Computed values

compound; space group; method; result
Ba2Ag8Se7; Pmn21; r²SCAN; "Se–Se nearest-neighbor distance 2.46 angstrom; dNN(Ag–Se) 2.56 angstrom; dNN(Ba–Se) 3.28 angstrom"
Li4ScOsO6; C2; r²SCAN; "dNN(Os–O) 1.97 angstrom; dNN(Li–O) 2.06 angstrom; dNN(Sc–O) 2.09 angstrom"
Ca2Pd5Bi; I4mm; r²SCAN; "dNN(Pd–Bi) 2.81 angstrom; Pd–Pd nearest-neighbor distance 2.81 angstrom; dNN(Ca–Pd) 2.91 angstrom"
CoIr3; Pmmn; r²SCAN; "dNN(Co–Ir) 2.65 angstrom; Ir–Ir nearest-neighbor distance 2.65 angstrom"
La4Ag2In5; P2/m; r²SCAN; "Ag–Ag nearest-neighbor distance 2.86 angstrom; dNN(Ag–In) 3.06 angstrom; In–In nearest-neighbor distance 3.08 angstrom; dNN(La–Ag) 3.23 angstrom"
Ti6MoRh5; Cmmm; r²SCAN; "dNN(Ti–Mo) 2.66 angstrom; dNN(Ti–Rh) 2.66 angstrom"
NbV2Mo2; R-3m; r²SCAN; "dNN(V–Mo) 2.64 angstrom; dNN(Nb–Mo) 2.70 angstrom"
Tl2AuInBr6; P1; r2SCAN+rVV10; "dNN(Au–Br) 2.43 angstrom; dNN(In–Br) 2.59 angstrom; dNN(Tl–Au) 3.13 angstrom"